Simulation summary

Pd₂CuGa (space group I4/mmm, no. 139) by DFT (r2SCAN) → density of states at the Fermi energy 0.23 per eV per atom
β-lithium vanadyl phosphate by r2SCAN+U (remark: without LO-TO splitting) → highest phonon wavenumber at q = 0 (without LO–TO splitting) 1151 cm^-1